DFT results

## monoclinic MnPS3 (C2/m)
r²SCAN+rVV10 results
remark: not the ground state
magnetic moment per formula unit: 5.0 μB

## trigonal Mn8SeTe7 (P3m1)
HSE06 results
remark: not the ground state
total spin moment: 40.0 μB per formula unit

## cubic ZrSb12O20 (I23)
r2SCAN results
magnetic moment: 0.00 μB per formula unit

## RbLiS (P4/nmm)
r²SCAN+rVV10 results
magnetic moment: 0.00 μB per formula unit

## tetragonal Mn2Co2Si (I4_1md)
r²SCAN+rVV10 results
total spin moment: 0.00 μB/formula unit

## rhombohedral AlW6O15F6 (R-3)
r2SCAN results
total magnetic moment: 0.00 μB per formula unit

## tetragonal K4BeP2 (I4/mmm)
r²SCAN+rVV10 results
total magnetic moment: 0.00 μB/formula unit

## hexagonal UPdZn (P-62m)
PBEsol results
remark: not the ground state
total spin moment: 2.17 μB/formula unit

## tetragonal Zr5AlSn2 (I4/mcm)
r2SCAN results
remark: the magnetic order is undecided
net magnetic moment: 0.46 μB per formula unit

## tetragonal Rb3CrO4 (I-42m)
PBE results
magnetic moment: 1.00 μB/formula unit

## hexagonal Ti4GeN3 (P6_3/mmc)
r2SCAN results
total magnetic moment per formula unit: 0.00 μB

## FePd2Pt2 (Cm)
r2SCAN results
remark: another spin order may be lower
magnetic moment: 4.71 μB per formula unit